First-principles data

BeB10C4 (C2) by r2SCAN meta-GGA -> volume of the conventional unit cell 211.5 Å³, number of atoms in the cell 30
Ni7Ge (Pmm2) by MACE-MPA-0 (machine-learned potential) -> volume of the conventional unit cell 89.00 Å³, number of formula units Z 1
TiSnSi2O8 (Pmmm) by r2SCAN meta-GGA -> volume of the conventional unit cell 115.8 Å³, number of atoms in the cell 12, volume per atom 9.653 Å³
Zr5In3 (Cmmm) by PET-OMAD-S (machine-learned potential) -> volume of the conventional unit cell (16 atoms) 343.0 Å³, volume per atom 21.44 Å³
V4Ga2BC (Pm) by DFT (PBEsol) -> volume of the conventional unit cell (Z = 1) 95.54 Å³, volume per atom 11.94 Å³
LaAu2Li2 (I4/mmm) by r2SCAN meta-GGA -> volume of the conventional unit cell (Z = 2) 211.7 Å³
Zn2TiO4 (Imma) by HSE06 hybrid DFT -> volume of the conventional unit cell (Z = 4) 303.2 Å³, volume per atom 10.83 Å³
WCrO6 (P4/mmm) by PET-MAD-S 1.6 (machine-learned potential) -> volume of the conventional unit cell 101.9 Å³, number of formula units Z 1
Y3AsSe3 (I4_132) by r2SCAN meta-GGA -> volume of the conventional unit cell 1558 Å³, number of formula units Z 8
Y2Ni2Cu (Immm) by PET-OMat-S (machine-learned potential) -> volume of the conventional unit cell 179.6 Å³, number of formula units Z 2
GaAl5N3As3 (P3m1) by DFT (PBEsol) -> volume of the conventional unit cell 191.0 Å³, number of formula units Z 1
TiV2C (Cmcm) by r2SCAN meta-GGA -> volume of the conventional unit cell 183.2 Å³, number of atoms in the cell 16
ZrMoN2 (R-3m) by MACE-MPA-0 (machine-learned potential) -> volume of the conventional unit cell (hexagonal axes, Z = 3) 135.7 Å³, volume per atom 11.31 Å³
Sb2Te3Se2 (Cm) by DFT-LDA -> volume of the conventional unit cell (Z = 2) 414.4 Å³
CsGa2Bi2 (I4/mmm) by r²SCAN+rVV10 -> volume of the conventional unit cell 341.1 Å³, number of formula units Z 2, volume per atom 34.11 Å³
Ac2SnTe (R-3m) by r2SCAN meta-GGA -> volume of the conventional unit cell (hexagonal axes) 478.7 Å³, number of formula units Z 3, volume per atom 39.89 Å³
NaLi3Mg(CO3)3 (Pm) by HSE06 hybrid DFT -> volume of the conventional unit cell (34 atoms) 372.3 Å³
Mo2RuNiSi2 (R3m) by r2SCAN meta-GGA -> volume of the conventional unit cell (hexagonal axes, 18 atoms) 275.6 Å³
Zr2Ni2GaSb (R3m) by r²SCAN+rVV10 -> volume of the conventional unit cell (hexagonal axes) 320.6 Å³, number of formula units Z 3
RbMgH3 (R-3m) by r2SCAN meta-GGA -> volume of the conventional unit cell (hexagonal axes) 679.9 Å³, number of atoms in the cell 45
marsturite (NaCaMn3Si5O14(OH)) by r²SCAN+U -> volume of the conventional unit cell (52 atoms) 582.4 Å³
In3Al2Ga2N2As5 (Cm) by r2SCAN meta-GGA -> volume of the conventional unit cell 586.4 Å³, number of formula units Z 2
YPd6Au2 (P4_2/mnm) by r2SCAN meta-GGA -> volume of the conventional unit cell 297.0 Å³, number of atoms in the cell 18
MoWO3 (R3c) by vdW-DF3-opt1 -> volume of the conventional unit cell (hexagonal axes, 30 atoms) 314.5 Å³